formula & symmetry & theory & remark & result \\
\hline
Be$_2$Si$_2$AsP$_3$ & C2 & r2SCAN + SOC & - & S$_{undoped}$(900 K) 13 μV K⁻¹ \\
palladium(II) bromide & C2/c & r2SCAN + SOC & The undoped crystal's own electrons and holes change the coefficient by 10 μV/K or more up to 10¹⁸ per cm³ at 600 K and up to 10¹⁹ at 900 K, and the second set's often at heavier doping and lower temperature too. Those values, of which some even have their sign reversed, hang on the gap, and on giving electrons and holes the same relaxation time. r2SCAN usually makes a gap too narrow. HSE06 gives these bands a gap of 1.84 eV & thermoelectric power of the undoped crystal along its lowest-resistivity direction at 600 K -589 μV K⁻¹; thermoelectric power of the undoped crystal along its lowest-resistivity direction at 900 K -438 μV K⁻¹; intrinsic Seebeck coefficient along the second most conductive axis at 600 K -535 μV K⁻¹; intrinsic Seebeck coefficient along the second most conductive axis at 900 K -432 μV K⁻¹; zero-doping Seebeck coefficient at 600 K in the third most conductive principal direction 359 μV K⁻¹; zero-doping Seebeck coefficient at 900 K in the third most conductive principal direction 190 μV K⁻¹ \\
Ge$_3$Se$_2$S & C2/m & r2SCAN + SOC & The undoped crystal's own electrons and holes change the coefficient by 10 μV/K or more up to 10¹⁸ per cm³ at 300 K, up to 10¹⁹ at 600 K and up to 10¹⁹ at 900 K, and the second set's often at heavier doping and lower temperature too. Those values hang on the overlap, and on giving electrons and holes the same relaxation time. r2SCAN can close a real gap. HSE06 gives these bands a gap of 0.15 eV & zero-doping Seebeck coefficient at 300 K in the third most conductive principal direction 58 μV K⁻¹; zero-doping Seebeck coefficient at 600 K in the third most conductive principal direction 49 μV K⁻¹; zero-doping Seebeck coefficient at 900 K in the third most conductive principal direction 44 μV K⁻¹ \\
BaZnPb & P6$_3$/mmc & r2SCAN + SOC & The undoped crystal's own electrons and holes change the coefficient by 10 μV/K or more up to 10²⁰ per cm³ at 300 K, up to 10²⁰ at 600 K and up to 10²¹ at 900 K, and the second set's often at heavier doping and lower temperature too. Those values, of which some even have their sign reversed, hang on the overlap, and on giving electrons and holes the same relaxation time. r2SCAN can close a real gap & undoped a-axis Seebeck coefficient at 300 K -30 μV K⁻¹; undoped a-axis Seebeck coefficient at 600 K -46 μV K⁻¹; undoped a-axis Seebeck coefficient at 900 K -51 μV K⁻¹; Seebeck coefficient along c at zero doping and T = 300 K -28 μV K⁻¹; Seebeck coefficient along c at zero doping and T = 600 K -49 μV K⁻¹; Seebeck coefficient along c at zero doping and T = 900 K -64 μV K⁻¹ \\